Calculated properties

- MnHfF6 (space group Pmn21): r²SCAN+U formation energy per atom -3.66 eV atom⁻¹
- TiNbCP (space group P4/mmm): GGA-PBEsol formation energy per atom -0.61 eV atom⁻¹